{"compound": "C7H2Ag2O6", "space_group": "C2/c", "method": "r²SCAN with spin–orbit coupling", "S (undoped, τ ∝ 1/DOS, 900 K) [uV/K]": 762}